Within anisotropic Eliashberg theory in r2SCAN, Sc3SeS2 (space group P-3m1) is found to have an anisotropic Eliashberg T_c (r2SCAN) of 7.4 K.